Calculated properties

TaP [No. 109] by r²SCAN (remark: doubtful: two programs disagree under PBEsol) => k at 589 nm 2.281
Ca4SnTe5 [No. 139] by r²SCAN (remark: doubtful: two programs disagree under PBEsol) => k at 589 nm 3.200